DFT results

Formula & Symmetry & Case & Theory & Result \\
\hline
K2Tl3Mo2I11 & C2/m & - & r²SCAN+U & largest atomic moment 2.49 μB; magnetisation 0.00 T; lead of parallel spins over the best other order -78 meV per magnetic atom \\
hexagonal Li3P & - & +2% biaxial strain in the (11-20) plane, other dimensions held & DFT (r2SCAN) & hole mass (harmonic mean over directions) 0.608 m_e; energy relative to the unstrained cell 3.618 meV/atom; mean in-plane stress, positive in tension 1.924 GPa \\
Na2AuP & Cmcm & - & HSEsol & theoretical least direct gap 0.73 eV; density 5.39 g/cm³ \\
LiAsO3 & Pnma & - & r²SCANh & energy of formation -1.67 eV per atom \\
KNaLuF5 & Ama2 & - & r²SCAN+rVV10 & lowest optical vibration at Γ 19 cm⁻¹; highest vibration at Γ, with the longitudinal shift 494 cm⁻¹ \\
Hf3ZrCl4 & Pm & - & r²SCAN+D4 & energy of formation -1.53 eV per atom \\
CsCr5Se8 & C2/m & - & DFT (r2SCAN) & density 5.42 g/cm³; cohesive energy 3.71 eV/atom \\
LiOH & P4/nmm & - & r²SCAN+D4 & theoretical band gap 4.94 eV \\